When BiPtTe [P3m1] is calculated with r2SCAN+rVV10 (remark: metallic, and in good metals electrons carry most of the heat), the B/G is 3.05, the speed of sound (longitudinal) is 2.70 km s⁻¹, the transverse elastic wave velocity v_t is 1.29 km s⁻¹, the mean acoustic wave velocity is 1.45 km s⁻¹, the Debye temperature is 146 K and the κ_min is 0.34 W m-1 K-1.
When rhombohedral In4As3Sb [R3m] (-1.5% (0001) biaxial strain) is calculated with N12, the frequency of the lowest Γ-point optical mode (negative values denote imaginary frequencies) is 31.45 cm-1.